1. monoclinic Al7Ir2Mg3 (C2/c, monoclinic): DFT-r2SCAN DOS(E_F) 0.32 per eV per atom
2. cubic BNi6Sn2 (Fm-3m, cubic): DFT-r2SCAN DOS(E_F) 0.60 per eV per atom